Calculated properties

r²SCAN predicts that Ti2Au8Al (space group Immm) has a mean atoms-in-molecules (AIM) basin volume for Ti of 9.9 Å^3, a mean atoms-in-molecules (AIM) basin volume for Au of 20.4 Å^3 and a mean atoms-in-molecules (AIM) basin volume for Al of 6.5 Å^3. r²SCAN predicts that Ba3Sr13 (space group Amm2) has a mean atoms-in-molecules (AIM) basin volume for Ba of 54.4 Å^3 and a mean atoms-in-molecules (AIM) basin volume for Sr of 58.0 Å^3. r²SCAN+rVV10 gives KZr2Se6 (space group Immm) a mean atoms-in-molecules (AIM) basin volume for K of 21.2 Å^3, a mean atoms-in-molecules (AIM) basin volume for Zr of 13.2 Å^3 and a mean atoms-in-molecules (AIM) basin volume for Se of 28.5 Å^3. r²SCAN gives Ca2Zn5In (space group Cmcm) a mean atoms-in-molecules (AIM) basin volume for Ca of 14.7 Å^3, a mean atoms-in-molecules (AIM) basin volume for Zn of 20.1 Å^3 and a mean atoms-in-molecules (AIM) basin volume for In of 34.5 Å^3. r²SCAN predicts that AgPS2 (space group C2/c) has a mean atoms-in-molecules (AIM) basin volume for Ag of 21.6 Å^3, a mean atoms-in-molecules (AIM) basin volume for P of 19.0 Å^3 and a mean atoms-in-molecules (AIM) basin volume for S of 24.3 Å^3. r²SCAN predicts that URuS3 (space group Pnma) has a mean atoms-in-molecules (AIM) basin volume for U of 18.1 Å^3, a mean atoms-in-molecules (AIM) basin volume for Ru of 14.4 Å^3 and a mean atoms-in-molecules (AIM) basin volume for S of 19.7 Å^3. r²SCAN predicts that LaPd4Au2 (space group I4/mmm) has a mean atoms-in-molecules (AIM) basin volume for La of 19.9 Å^3, a mean atoms-in-molecules (AIM) basin volume for Pd of 17.6 Å^3 and a mean atoms-in-molecules (AIM) basin volume for Au of 18.7 Å^3. r²SCAN gives CsBrF6 (space group R-3) a mean atoms-in-molecules (AIM) basin volume for Cs of 35.7 Å^3, a mean atoms-in-molecules (AIM) basin volume for Br of 9.1 Å^3 and a mean atoms-in-molecules (AIM) basin volume for F of 16.5 Å^3. r²SCAN predicts that Ba2AuZn3 (space group Fmmm) has a mean atoms-in-molecules (AIM) basin volume for Ba of 29.0 Å^3, a mean atoms-in-molecules (AIM) basin volume for Au of 33.6 Å^3 and a mean atoms-in-molecules (AIM) basin volume for Zn of 25.5 Å^3. r²SCAN+U gives K4LiPu3O8 (space group C2/m) a mean atoms-in-molecules (AIM) basin volume for K of 18.9 Å^3, a mean atoms-in-molecules (AIM) basin volume for Li of 4.1 Å^3, a mean atoms-in-molecules (AIM) basin volume for Pu of 17.2 Å^3 and a mean atoms-in-molecules (AIM) basin volume for O of 16.4 Å^3. r²SCAN gives Y5Ru4Ag (space group P4/mmm) a mean atoms-in-molecules (AIM) basin volume for Y of 14.9 Å^3, a mean atoms-in-molecules (AIM) basin volume for Ru of 25.5 Å^3 and a mean atoms-in-molecules (AIM) basin volume for Ag of 27.6 Å^3. r²SCAN+rVV10 gives SnGeSe2 (space group R3m) a mean atoms-in-molecules (AIM) basin volume for Sn of 27.3 Å^3, a mean atoms-in-molecules (AIM) basin volume for Ge of 19.5 Å^3 and a mean atoms-in-molecules (AIM) basin volume for Se of 29.7 Å^3.